Calculated properties

r2SCAN+rVV10 run on wolframite-type MgWO4 (P2/c), Ni substituting for Mg, 1 in 8 finished: ΔE_sub = 4.0 eV
SevenNet-0 (machine-learned potential) run on Ga6AlP6As (R3m), Hg_Ga center (site 3 of 6), 1 out of 18 finished: ΔE_sub = 1.3 eV
r²SCAN run on SrLaAuGe (F-43m), Al substituting for Ge, 1 in 8 finished: ΔE_sub = 1.2 eV
r²SCAN run on VNi3Se4 (P-43m), Cr_V center, 1 out of 4 (remark: doubtful: the cells may be in different spin or electronic states, so their differences needn't come from the stated change) finished: ΔE_sub = 0.5 eV
HSE06 run on Ag2HPO4 (P3112), Pb_Ag center (5-fold site), 1 out of 6 finished: ΔE_sub = -0.3 eV
LDA run on galena (PbS) (Fm-3m), Ru substituting for Pb, 1 in 16 (remark: doubtful: it includes the strain energy of another functional's geometry) finished: ΔE_sub = 2.8 eV
HSE06 run on Ti2TaAlC2 (P-3m1), Si_C center (next to 3 Ta and 3 Ti), 1 out of 16 finished: ΔE_sub = 4.2 eV
PET-OMat-S (machine-learned potential) run on C15 CePt2, Co_Pt center, 1 out of 16 finished: ΔE_sub = 1.1 eV
PBEsol run on Ta3AlC2 (P63/mmc), Pt substituting for Al, 1 in 8 finished: ΔE_sub = 0.4 eV
SevenNet-l3i5 (machine-learned potential) run on hexagonal HfB2, Ni_Hf center, 1 out of 8 (remark: doubtful) finished: ΔE_sub = 4.0 eV
r2SCAN+SOC run on corundum-type Ti2O3 (R-3c), Pb_Ti center, 1 out of 16 finished: ΔE_sub = 6.1 eV
r²SCAN run on BaPtAs2O8 (C2/m), Bi_As center, 1 out of 6 (remark: doubtful: two programs disagree under PBEsol) finished: ΔE_sub = 3.2 eV
HSE06 run on Sr2CuO3 (Immm), Br_O center (next to 1 Cu), 1 out of 15 (remark: doubtful: the run may have ended in a false, metastable or unconverged electronic or spin state) finished: ΔE_sub = 2.4 eV
r²SCAN run on Heusler MnCo2Ge, Zn_Mn center, 1 out of 8 finished: ΔE_sub = 1.3 eV
PBEsol run on Sr2InSn (P21/m), La_Sr center (next to 4 In and 3 Sn), 1 out of 16 finished: ΔE_sub = -0.1 eV
PET-MAD-S 1.6 (machine-learned potential) run on KCuBi2S4 (P21), Ca_K center, 1 out of 4 finished: ΔE_sub = -1.0 eV
PBEsol run on Chevrel-phase Mo3Se4, Cd_Mo center, 1 out of 12 finished: ΔE_sub = 1.9 eV
PBEsol run on Sn3Si5Ge8 (I-4), B substituting for Si (site 2 of 3), 1 in 10 (remark: doubtful: it relaxed to a cell whose proportions differ from the given one's by over 8%) finished: ΔE_sub = 0.9 eV
vdW-DF2 run on In4Ga3Sb7 (I-4m2), Ge substituting for Ga (site 2 of 2), 1 in 6 (remark: doubtful: it includes the strain energy of another functional's geometry) finished: ΔE_sub = 0.6 eV
AM05 run on Li2PtH6 (Fm-3m), Bi substituting for Pt, 1 in 8 finished: ΔE_sub = 7.0 eV
r2SCAN+D3(BJ) run on ZrS3 (P21/m), Li_S center (site 1 of 3), 1 out of 24 finished: ΔE_sub = -0.6 eV
LDA run on Pb2OClI (C2/m), S_O center, 1 out of 6 (remark: doubtful: it includes the strain energy of another functional's geometry) finished: ΔE_sub = 1.9 eV